tetragonal SrCrNiAs2 (strontium chromium nickel arsenide) [I-4m2, No. 119] | DFT-r2SCAN | electric field gradient (EFG) V_zz at arsenic nuclei: 5.54 ×10²¹ V/m² | asymmetry parameter of the electric field gradient at As: 0.60 | magnitude of e²qQ/h at the As site: 41.7 MHz | highest nuclear quadrupole resonance frequency of arsenic: 22.1 MHz
orthorhombic Sc6RhAg5 intermetallic [Cmmm, No. 65] | DFT-r2SCAN | electric field gradient (EFG) V_zz at rhodium nuclei: -1.51 ×10²¹ V/m² | asymmetry parameter of the electric field gradient at Rh: 0.60